| crystal | symmetry | system | functional | remark | result |
|---|---|---|---|---|---|
| tetragonal PtTa2 | I4/mcm, tetragonal | - | PET-OMat-S (machine-learned potential) | - | lowest optical-branch frequency at the BZ center (negative for an imaginary mode) 73.00 cm^-1 |
| hexagonal Y2PTe(0001) | P63/mmc, hexagonal | top layer a half-occupied layer of Te, then Y | r²SCAN+rVV10 | - | work function φ 4.69 eV |
| hexagonal AlTi4AsN2 | P-6m2, hexagonal | - | r²SCAN | metallic, and in good metals electrons carry most of the heat | electronic thermal conductivity κe at 300 K estimated using the Wiedemann-Franz law 19 W/(m K); bulk modulus divided by modulus of rigidity 1.50; P-wave velocity VP 7.94 km/s; shear sound velocity 4.72 km/s; Debye velocity 5.22 km/s; characteristic Debye temperature Θ 662 K; lower limit of lattice thermal conductivity 1.7 W/(m K) |
| scheelite-type YAsO4 | I41/a | - | DD-RSH-CAM with spin-orbit coupling | - | calculated excess of the smallest direct bandgap over the fundamental bandgap at the DD-RSH-CAM level 0.00 eV |
| Cu3Al4Si4 | Ibam | (010) surface | PBEsol | - | surface formation energy 0.96 J m⁻² |
| trigonal NpFeBr6 | P-31m, trigonal | - | r²SCAN+U+rVV10 | - | calculated minimum direct band gap 1.63 eV; calculated SOC-corrected band gap 1.48 eV |
| Be(0001) on TiO2-ended SrTiO3(001) (cubic perovskite structure) | - | - | r²SCAN+rVV10 | this method failed its lab check | work of separation 1.10 J m⁻²; Wad (capped at 2γ_metal) 1.10 J m⁻²; contact angle 117 ° |
| monoclinic Ho3PrS6 | P21/m, monoclinic | evaluated at temperature T = 600 K | r²SCAN | - | 50% quantile of the κL-weighted phonon frequency distribution 43 cm^-1; 90% quantile of the κL-weighted phonon frequency distribution 103 cm^-1 |
| hexagonal Al3PtSc3Ge2 | P-62m, hexagonal | - | Ziman's formula (on r²SCAN's electron-phonon coupling, with PBEsol's spin-orbit correction) | - | (1/ρ)(dρ/dT) of the phonon-limited resistivity at 300 K in r2SCAN with any SOC correction 0.375 % per K |
| orthorhombic Mo4SiCN2 | Pmm2, orthorhombic | - | PET-OMat-S (machine-learned potential) | without LO-TO splitting | highest Γ-point phonon frequency 547 cm^-1 |
| tetragonal CoLa2CaSr | P4/mmm, tetragonal | - | r²SCAN | - | density of states at the Fermi level 0.94 per eV per atom |
| orthorhombic SnMgAsP | I212121, orthorhombic | P vacancy | HSE06 | - | E(+/0) - E_VBM 0.74 eV; donor ionization energy (+/0) 0.98 eV; acceptor ionization energy (0/−) 0.92 eV; E_CBM - E(0/−) 0.79 eV |
| tetragonal Pd8Ta | I4/mmm, tetragonal | - | GFN1-xTB (tight binding) | - | V/N 15.1 Å3/atom |
| tetragonal Nb4CaO6 | P4/mmm, tetragonal | - | r²SCAN | - | shear modulus 99 GPa; Young's modulus E 255 GPa |
| monoclinic TlSbO2 | C2/c, monoclinic | - | r²SCAN+rVV10 | - | distance to the convex hull 10 meV per atom; E_coh per atom 3.93 eV/atom; mass density 7.47 g/cc; ΔHf (incl. SOC) -1.169 eV/atom |
| orthorhombic CrGaSe3 | Cmc21, orthorhombic | - | r²SCAN+rVV10 shifted to the HSE06 gap | - | calculated onset–gap separation (E_onset − E_gap) 0.29 eV; optical absorption edge at 10 μm⁻¹ (direct transitions only) 2.24 eV; direct contribution to the absorption coefficient at 589 nm 5.3 per μm; η_max of an ideal 0.5 μm thick solar cell (direct transitions only) 21.5 % |